Calculated properties

| Crystal | Space group | Functional | Result |
|---|---|---|---|
| BaCuH3 | Cmc2_1, #36 | r²SCAN shifted to the HSE06 gap | computed blueshift of the absorption onset from the bandgap 0.28 eV; photon energy hν at the 10 per micron onset of direct absorption 3.01 eV; direct contribution to the absorption coefficient at 589 nm 0.00 per μm; ideal solar cell efficiency η (thickness L = 0.5 μm, direct absorption) 8.7 % |
| InSe | Pnnm | r²SCAN+rVV10 shifted to the HSE06 gap | computed blueshift of the absorption onset from the bandgap 0.69 eV; photon energy hν at the 10 per micron onset of direct absorption 2.22 eV; direct contribution to the absorption coefficient at 589 nm 7.9 per μm; ideal solar cell efficiency η (thickness L = 0.5 μm, direct absorption) 14.0 % |
| NpO3F2 | C2/m, #12 | r²SCAN+rVV10 shifted to the HSE06 gap | computed blueshift of the absorption onset from the bandgap 0.00 eV; direct contribution to the absorption coefficient at 589 nm 0.00 per μm; ideal solar cell efficiency η (thickness L = 0.5 μm, direct absorption) 17.0 % |
| Bi2Sn3S8 | C2/m, #12 | r²SCAN shifted to the HSE06 gap with spin–orbit coupling | computed blueshift of the absorption onset from the bandgap 0.44 eV; photon energy hν at the 10 per micron onset of direct absorption 1.18 eV; direct contribution to the absorption coefficient at 589 nm 15 per μm; ideal solar cell efficiency η (thickness L = 0.5 μm, direct absorption) 11.2 % |
| CoMn3O8 | P63mc | r²SCAN+U shifted to the HSE06 gap | computed blueshift of the absorption onset from the bandgap 0.07 eV; photon energy hν at the 10 per micron onset of direct absorption 2.80 eV; direct contribution to the absorption coefficient at 589 nm 0.00 per μm; ideal solar cell efficiency η (thickness L = 0.5 μm, direct absorption) 14.0 % |
| BaGdAgSe2S | Cmcm, #63 | r²SCAN+rVV10 shifted to the HSE06 gap | computed blueshift of the absorption onset from the bandgap 0.54 eV; photon energy hν at the 10 per micron onset of direct absorption 3.33 eV; direct contribution to the absorption coefficient at 589 nm 0.00 per μm; ideal solar cell efficiency η (thickness L = 0.5 μm, direct absorption) 6.7 % |
| Li2MgHgF8 | Cmmm, #65 | r²SCAN shifted to the HSE06 gap | computed blueshift of the absorption onset from the bandgap 0.15 eV; photon energy hν at the 10 per micron onset of direct absorption 1.68 eV; ideal solar cell efficiency η (thickness L = 0.5 μm, direct absorption) 27.5 % |
| Tl2HgNpBr8 | P2/m, #10 | r²SCAN+rVV10 shifted to the HSE06 gap | computed blueshift of the absorption onset from the bandgap 0.34 eV; photon energy hν at the 10 per micron onset of direct absorption 3.96 eV; direct contribution to the absorption coefficient at 589 nm 0.00 per μm; ideal solar cell efficiency η (thickness L = 0.5 μm, direct absorption) 8.8 % |
| Na3CuCl6 | R-3m, #166 | r²SCAN+rVV10 shifted to the HSE06 gap | computed blueshift of the absorption onset from the bandgap 0.09 eV; photon energy hν at the 10 per micron onset of direct absorption 1.76 eV; direct contribution to the absorption coefficient at 589 nm 51 per μm; ideal solar cell efficiency η (thickness L = 0.5 μm, direct absorption) 28.6 % |
| Tl4GeSiS6 | P1 | r²SCAN+rVV10 shifted to the HSE06 gap | computed blueshift of the absorption onset from the bandgap 0.33 eV; photon energy hν at the 10 per micron onset of direct absorption 3.04 eV; direct contribution to the absorption coefficient at 589 nm 0.00 per μm; ideal solar cell efficiency η (thickness L = 0.5 μm, direct absorption) 7.9 % |
| CsCeCuS3 | Cmcm | r²SCAN+rVV10 shifted to the HSE06 gap | computed blueshift of the absorption onset from the bandgap 0.18 eV; photon energy hν at the 10 per micron onset of direct absorption 2.25 eV; direct contribution to the absorption coefficient at 589 nm 3.8 per μm; ideal solar cell efficiency η (thickness L = 0.5 μm, direct absorption) 20.5 % |
| Ti2Pt2InSb | I-42d | r²SCAN shifted to the HSE06 gap | computed blueshift of the absorption onset from the bandgap 0.29 eV; photon energy hν at the 10 per micron onset of direct absorption 1.89 eV; direct contribution to the absorption coefficient at 589 nm 50 per μm; ideal solar cell efficiency η (thickness L = 0.5 μm, direct absorption) 24.1 % |
| Ba3V2Se3S4 | P6_3, #173 | r²SCAN+rVV10 shifted to the HSE06 gap | computed blueshift of the absorption onset from the bandgap 0.08 eV; photon energy hν at the 10 per micron onset of direct absorption 1.75 eV; ideal solar cell efficiency η (thickness L = 0.5 μm, direct absorption) 25.8 % |
| KCrP2Se7 | C2 | r²SCAN+rVV10 shifted to the HSE06 gap | computed blueshift of the absorption onset from the bandgap 0.10 eV; photon energy hν at the 10 per micron onset of direct absorption 2.70 eV; direct contribution to the absorption coefficient at 589 nm 0.00 per μm; ideal solar cell efficiency η (thickness L = 0.5 μm, direct absorption) 13.8 % |
| Fe7O8 | P-1, #2 | r²SCAN+U shifted to the HSE06 gap | computed blueshift of the absorption onset from the bandgap 0.11 eV; photon energy hν at the 10 per micron onset of direct absorption 1.83 eV; direct contribution to the absorption coefficient at 589 nm 3.9 per μm; ideal solar cell efficiency η (thickness L = 0.5 μm, direct absorption) 28.8 % |
| Mn3PtO8 | R-3m | r²SCAN+U+rVV10 shifted to the HSE06 gap | computed blueshift of the absorption onset from the bandgap 0.01 eV; photon energy hν at the 10 per micron onset of direct absorption 3.25 eV; direct contribution to the absorption coefficient at 589 nm 0.00 per μm; ideal solar cell efficiency η (thickness L = 0.5 μm, direct absorption) 9.6 % |
| C22H24N4O8 | P-1, #2 | r²SCAN+rVV10 shifted to the HSE06 gap | computed blueshift of the absorption onset from the bandgap 0.29 eV; photon energy hν at the 10 per micron onset of direct absorption 3.30 eV; direct contribution to the absorption coefficient at 589 nm 0.00 per μm; ideal solar cell efficiency η (thickness L = 0.5 μm, direct absorption) 7.6 % |
| CsRbK2OI2 | I4mm, #107 | r²SCAN+rVV10 shifted to the HSE06 gap | computed blueshift of the absorption onset from the bandgap 0.16 eV; photon energy hν at the 10 per micron onset of direct absorption 4.42 eV; direct contribution to the absorption coefficient at 589 nm 0.00 per μm; ideal solar cell efficiency η (thickness L = 0.5 μm, direct absorption) 7.3 % |
| Ca3Th2HfP6 | C2/m, #12 | r²SCAN shifted to the HSE06 gap | computed blueshift of the absorption onset from the bandgap 0.63 eV; photon energy hν at the 10 per micron onset of direct absorption 1.38 eV; direct contribution to the absorption coefficient at 589 nm 27 per μm; ideal solar cell efficiency η (thickness L = 0.5 μm, direct absorption) 8.8 % |
| Rb3PbSn2Cl9 | P-3m1 | r²SCAN shifted to the HSE06 gap with spin–orbit coupling | computed blueshift of the absorption onset from the bandgap 0.20 eV; photon energy hν at the 10 per micron onset of direct absorption 2.40 eV; direct contribution to the absorption coefficient at 589 nm 7.5 per μm; ideal solar cell efficiency η (thickness L = 0.5 μm, direct absorption) 26.0 % |
| BiSe2 | C2/m, #12 | r²SCAN+rVV10 shifted to the HSE06 gap | computed blueshift of the absorption onset from the bandgap 0.06 eV; photon energy hν at the 10 per micron onset of direct absorption 1.72 eV; direct contribution to the absorption coefficient at 589 nm 25 per μm; ideal solar cell efficiency η (thickness L = 0.5 μm, direct absorption) 30.5 % |
| Rb2TlAlSb2 | Ibam | r²SCAN+rVV10 shifted to the HSE06 gap | computed blueshift of the absorption onset from the bandgap 0.81 eV; photon energy hν at the 10 per micron onset of direct absorption 1.96 eV; direct contribution to the absorption coefficient at 589 nm 30 per μm; ideal solar cell efficiency η (thickness L = 0.5 μm, direct absorption) 4.8 % |
| LiMo2O4 | C2/c | r²SCAN+U shifted to the HSE06 gap | computed blueshift of the absorption onset from the bandgap 0.08 eV; photon energy hν at the 10 per micron onset of direct absorption 1.97 eV; direct contribution to the absorption coefficient at 589 nm 7.4 per μm; ideal solar cell efficiency η (thickness L = 0.5 μm, direct absorption) 28.8 % |
| K4NaCuAs2 | P63/mmc | r²SCAN+rVV10 shifted to the HSE06 gap | computed blueshift of the absorption onset from the bandgap 0.72 eV; photon energy hν at the 10 per micron onset of direct absorption 1.99 eV |